{"formula": "orthorhombic Cs₂MnSnTe₄", "sg": "Fddd, No. 70", "case": "T = 300 K", "xc": "r²SCAN+rVV10", "size of cubic forces relative to harmonic forces in per cent for classical thermal motion": 24, "4ph percentage of the scattering rate of heat-carrying modes": 19, "percent of lattice heat conduction due to interband phonon tunneling": 19}
{"formula": "MnTi(PO4)2", "sg": "P21/m", "case": "at 300 K", "xc": "r²SCAN+U", "size of cubic forces relative to harmonic forces in per cent for classical thermal motion": 13, "4ph percentage of the scattering rate of heat-carrying modes": 8, "percent of lattice heat conduction due to interband phonon tunneling": 7}
{"formula": "monoclinic BaAu₂(SO₄)₄", "sg": "C2/m, No. 12", "case": "T = 600 K", "xc": "r²SCAN", "size of cubic forces relative to harmonic forces in per cent for classical thermal motion": 18}
{"formula": "trigonal NiMn₂O₆", "sg": "P3̄1m, No. 162", "case": "T = 600 K", "xc": "r²SCAN+U", "size of cubic forces relative to harmonic forces in per cent for classical thermal motion": 20, "4ph percentage of the scattering rate of heat-carrying modes": 7, "percent of lattice heat conduction due to interband phonon tunneling": 6}